## Sr3Hg2 in P4/mbm, tetragonal
r2SCAN, for the best-conducting or the mean polarisation results
energy of the lowest plasmon for the best-conducting or the mean polarisation: 3.99 eV

## ordered Ga0.6Al0.4As0.4Sb0.6 in R3m, rhombohedral
DFT-LDA results
formation energy: -0.22 eV/atom

## MgCuGaTe3 in Cm, monoclinic
N12 results
electron effective mass: 0.09 m_e

## NaAg3SiSe4 in P-43m, on the lattice of NaAg3TiSe4
HSE06 hybrid DFT results
calculated band gap: 1.35 eV